First-principles data

| compound | symmetry | method | result |
|---|---|---|---|
| NbMn3Na4S8 | #166 | r²SCAN | nearest neighbours (Mn–S) 2.48 Å; nearest neighbours (Nb–S) 2.49 Å; nearest neighbours (Na–S) 2.80 Å |
| FeCu2AsO6 | #1 | r2SCAN+U | nearest neighbours (As–O) 1.80 Å; nearest neighbours (Cu–O) 1.91 Å; nearest neighbours (Fe–O) 1.93 Å |
| Ni6Ge2Si | #189 | r²SCAN | nearest neighbours (Ni–Si) 2.24 Å; nearest neighbours (Ni–Ge) 2.32 Å |
| CrGaZnO4 | #74 | r2SCAN+U | nearest neighbours (Zn–O) 1.97 Å; nearest neighbours (Ga–O) 1.99 Å; nearest neighbours (Cr–O) 2.00 Å |